Computed values

LiCa2Fe2N3 [C2/c] was studied in r2SCAN, where its closest Fe–N contact distance equals 1.85 Å, its closest Li–N contact distance equals 1.97 Å and its closest Ca–N contact distance equals 2.41 Å. Within r2SCAN, the tellurium 3d core state in Ca4AsNTe [Cmcm] (reference: NiTe2, in space group 164) is found to have an E_B measured from E_VBM of 573.01 eV, a core-electron binding energy shift (ΔCEBE) of 0.39 eV, a core-level shift excluding final-state screening of -0.89 eV and a final-state contribution to the CLS of 1.28 eV. Within r2SCAN, Tb2Mo3Si4 [P21/c] is found to have a σ_abs/V for a small spherical nanoparticle in water at λ = 400–700 nm of 12 μm²/μm³ and a σ_abs/V for a small spherical nanoparticle in water at λ = 700–1350 nm of 5.0 μm²/μm³. CsRb3H4Se4 [P1] was studied in r2SCAN, where its orientationally averaged effective hole mass (harmonic average) equals 0.989 m₀, its VRH shear modulus G equals 4.61 GPa, its E_VRH equals 12.19 GPa, its maximum zone-centre vibrational frequency of the computational cell equals 2367 1/cm, its mixing enthalpy with respect to P-1 CsHSe and P-1 RbHSe equals 4.478 meV per atom and its Hill-averaged Poisson ratio equals 0.321.